PBE+D3(BJ) gives InSbSe₂Te (space group R3m, No. 160) a volume of the unit cell (hexagonal axes) of 412.2 Å³ and a number of atoms in the cell of 15. DFT-r2SCAN predicts that B₂O₃ (boric oxide) (space group C2, No. 5) has a volume of the unit cell of 669.6 Å³ and a number of atoms in the cell of 40. DFT-r2SCAN predicts that KTaOCl3 (space group P2/m) has a volume of the unit cell (12 atoms) of 306.1 Å³ and a volume per atom of 25.51 Å³. DFT-PBE predicts that Ta₅Nb₅B₇C₃ (space group Amm2, No. 38) has a volume of the unit cell (Z = 2) of 460.4 Å³ and a volume per atom of 11.51 Å³. rigid-ion Morse (force field) gives Zr₃GeO₈ (space group Pmmm, No. 47) a volume of the unit cell of 144.4 Å³, a number of formula units Z of 1 and a volume per atom of 12.03 Å³. DFT-PBEsol gives Pb₄SSe₂Te (space group I4̄2m, No. 121) a volume of the unit cell of 631.4 Å³ and a number of formula units Z of 2. MACE-MPA-0+D3(BJ) (machine-learned potential) predicts that SrNb₂O₆ (strontium metaniobate) (space group C2/m, No. 12) has a volume of the unit cell (Z = 2) of 268.2 Å³ and a volume per atom of 14.90 Å³. EAM (force field) gives WAu₃Ni (space group C2/c, No. 15) a volume of the unit cell (Z = 4) of 322.4 Å³. DFT-PBE predicts that Zn₂Cd₂HgSe₅ (space group P3m1, No. 156) has a volume of the unit cell of 549.8 Å³, a number of formula units Z of 2 and a volume per atom of 27.49 Å³. DFT-r2SCAN gives Y4Ru3Pd (space group P4/mmm) a volume of the unit cell (Z = 1) of 159.2 Å³. r2SCAN+U predicts that TlBaPuCl₆ (space group Cc, No. 9) has a volume of the unit cell of 1074 Å³ and a number of formula units Z of 4. r2SCAN+rVV10 gives Pt2GeO6 (space group C2/m) a volume of the unit cell (18 atoms) of 205.8 Å³ and a volume per atom of 11.43 Å³. DFT-PBEsol predicts that SnCdHgZnS4 (space group Pm) (remark: doubtful) has a volume of the unit cell of 208.4 Å³ and a number of atoms in the cell of 8. DFT-PBEsol gives AuAg₂Pd (space group P6̄m2, No. 187) a volume of the unit cell of 64.72 Å³ and a number of formula units Z of 1. rev-vdW-DF2 predicts that Sr₂SOCl₂ (space group C2, No. 5) has a volume of the unit cell (12 atoms) of 293.6 Å³. DFT-r2SCAN predicts that BaZnO₂ (barium zincate) (space group I4̄2d, No. 122) has a volume of the unit cell of 251.5 Å³ and a number of formula units Z of 4. r2SCAN+D3(BJ) gives SnPt₂STe₃Se₂ (space group Cm, No. 8) a volume of the unit cell of 450.0 Å³ and a number of formula units Z of 2. MACE-MPA-0 (machine-learned potential) gives WMo2CrN4 (space group P-3m1) a volume of the unit cell of 77.29 Å³, a number of atoms in the cell of 8 and a volume per atom of 9.662 Å³. PET-MAD-S 1.6 (machine-learned potential) gives Zr₂P₂S (space group I4/mmm, No. 139) a volume of the unit cell of 309.0 Å³ and a number of atoms in the cell of 10. DFT-PBE predicts that PbCu₂O₂ (space group I4₁/amd, No. 141) has a volume of the unit cell of 311.8 Å³ and a number of formula units Z of 4. r2SCAN+U gives Na₂Ce₂Br₇ (space group Imm2, No. 44) a volume of the unit cell (22 atoms) of 647.9 Å³. GAM predicts that Mg₃Pt₆CoNi₂ (space group C2/m, No. 12) (remark: doubtful: it relaxed to a cell whose proportions differ from the given one's by over 8%) has a volume of the unit cell (Z = 2) of 354.8 Å³. r2SCAN+U predicts that CrVSiO₅ (space group C2/c, No. 15) has a volume of the unit cell of 352.3 Å³, a number of atoms in the cell of 32 and a volume per atom of 11.01 Å³. PET-OMat-S (machine-learned potential) predicts that Hf₃ZrAl₄N₈ (space group P3̄m1, No. 164) has a volume of the unit cell of 167.6 Å³ and a number of atoms in the cell of 16.